DFT results

Formula  Symmetry  Functional  Result
TaO2I  Imm2  r²SCAN+rVV10  cell volume (16 atoms) 317.8 Å³
Y₃AsOS₂  C2/m, no. 12  DFT (PBEsol)  unit cell volume 581.4 Å³; number of atoms in the cell 28
Mn₂Rh₃Sb  P-3m1, no. 164  PET-OMat-S (machine-learned potential)  cell volume (6 atoms) 91.11 Å³; volume per atom 15.18 Å³
TiWMn₄  F-43m, no. 216  DFT (PBEsol)  volume of the conventional unit cell (Z = 4) 289.4 Å³
2H-CuInO2  P63/mmc  DFT (PBE)  cell volume 113.8 Å³; number of atoms in the cell 8
KI₂  I4/mmm, no. 139  r²SCAN+rVV10  conventional cell volume (Z = 4) 524.9 Å³; volume per atom 43.74 Å³
MgZn4Se3Te2  R3m  B3LYP  volume of the conventional unit cell (hexagonal axes, 30 atoms) 817.9 Å³
Hf₃SnO₈  P-4m2, no. 115  DFT (PBEsol)  volume of the conventional unit cell 131.9 Å³; number of formula units Z 1
Sn3Ge5  Cm  PET-MAD-S 1.6 (machine-learned potential)  conventional cell volume (16 atoms) 440.9 Å³
PdNi₂Zn  P4/mmm, no. 123  HSE06 hybrid DFT  cell volume V (Z = 1) 52.85 Å³; volume per atom 13.21 Å³
YCo₂SiAs  Fmm2, no. 42  r²SCAN+rVV10  volume of the unit cell (20 atoms) 298.7 Å³
Co4AlIn2Ge  Pmmm  r2SCAN meta-GGA  cell volume V (8 atoms) 107.3 Å³
ordered Ge₀.₂₅Si₀.₇₅C  Cm, no. 8  GFN1-xTB (tight binding)  cell volume V 184.7 Å³; number of atoms in the cell 16
Ir₂Zn₃Sn₅  P-3m1, no. 164  r2SCAN meta-GGA  unit cell volume (Z = 8) 1793 Å³
half-Heusler MnIrSn  -  HSE06 hybrid DFT  volume of the conventional unit cell 236.4 Å³; number of formula units Z 4
CsRb₃Sr₄Sb₄  I4mm, no. 107  r2SCAN meta-GGA  cell volume V 1121 Å³; number of formula units Z 2
LiBeBO₃  Cc, no. 9  r2SCAN meta-GGA  unit cell volume (24 atoms) 189.1 Å³
Pb2ZrTiO6  Pmm2  DFT (PBE)  cell volume 143.8 Å³; number of atoms in the cell 10
Ho₆BiO₁₂  R-3, no. 148  r2SCAN meta-GGA  unit-cell volume (hexagonal axes) 779.8 Å³; number of atoms in the cell 57; volume per atom 13.68 Å³
Sc₆Nb₂₁C₂₆  Fm-3m, no. 225  DFT-LDA  unit cell volume (212 atoms) 2368 Å³
BaLa₂O₄  Fd-3m, no. 227  r2SCAN meta-GGA  volume of the conventional unit cell (Z = 8) 1155 Å³
Sc₂Ge  P4/nmm, no. 129  HSE06 hybrid DFT  unit cell volume (6 atoms) 124.0 Å³; volume per atom 20.67 Å³
Sr4Hf3O10  I4/mmm  r2SCAN meta-GGA  unit cell volume (34 atoms) 492.3 Å³
Zr3WN4  P-6m2  PET-OMAD-S (machine-learned potential)  unit-cell volume (8 atoms) 89.77 Å³